When Ti4C2PS in P-6m2 is calculated with GGA-PBEsol, the density of electronic states g(E) within roughly 0.2 eV on either side of the Fermi level is 0.425 states/eV per atom, the Hill shear modulus is 140.3 GPa, the VRH Young's modulus is 340.6 GPa, the elastic stiffness constant C11 is 340.5 GPa, the elastic stiffness constant C12 is 105.6 GPa and the elastic stiffness constant C13 is 130.3 GPa.